Computed values

Within r2SCAN meta-GGA, the Ti-Pt compound TiPt₅ (P2/m, no. 10) is found to have a cell volume (Z = 1) of 91.19 Å³ and a volume per atom of 15.20 Å³.